First-principles data

At the DFT (r2SCAN) level, Ba3RuO7 (P4/mbm) (remark: has imaginary modes) shows a maximum imaginary frequency in the phonon spectrum (given as negative) of -117 cm^-1. According to DFT (r2SCAN), Cs4P2Se6·4H2O (Pnnm) has a theoretical energy gap of 2.1 eV. According to GLLB-SC, vacancy-ordered double perovskite cesium chloroplatinate (under uniaxial strain of +1.6% in the [110] direction, other dimensions fixed) (remark: doubtful) has a conduction-band effective mass of 1.04 mₑ. According to optB88-vdW, a neutral P vacancy (site 3 of 3) in InAl3P3As (Pmm2) (64-atom cell) has a theoretical largest spacing between adjacent energy levels near the Fermi level of 1.076 eV and a theoretical occupied-unoccupied gap of 0.000 eV. At the DFT (r2SCAN) level, BaGa2O3S (Imm2) (evaluated at temperature T = 300 K) shows an upper cut-off frequency enclosing 50% of the integrated spectral thermal conductivity κ(ω) for 100 nm grains of 51 cm^-1 and an upper cut-off frequency enclosing 90% of the integrated spectral thermal conductivity κ(ω) for 100 nm grains of 258 cm^-1. According to r2SCAN+SOC, n-type carriers in anti-K2NiF4-type Ca4As2O has a thermopower S with 1e+18 carriers/cm³ at 300 K of -366 μV/K, a thermopower S with 1e+19 carriers/cm³ at 300 K of -180 μV/K and a thermopower S with 1e+20 carriers/cm³ at 300 K of -55 μV/K. According to r2SCAN+rVV10, AgPbZnCl5 (C2/c) has a band center ε_3d − E_VBM of occupied Zn states of -5.62 eV, an electron occupation of the 3p subshell per chlorine atom of 5.6 and a band center ε_3p − E_VBM of occupied Cl states of -2.19 eV. At the r2SCAN+rVV10 level, a random alloy of Pb0.733Ru0.267Te (Fm-3m) (remark: The cell didn't keep the structure that is given, since its atoms moved up to 1.6 Å from their sites and it was strained by 4%, so its values are those of a distorted form) shows an average volume per atom of 30 Å^3/atom.